Q: What does HSE (33% exchange) defect energies with mass action give for ZnTe:P ([P] = 10^17 cm⁻³, growth temperature 900 °C, anion share 0.4) (remark: in holes, at the solubility limit)?
A: The log10 of the doping limit per cm³ is 19.21.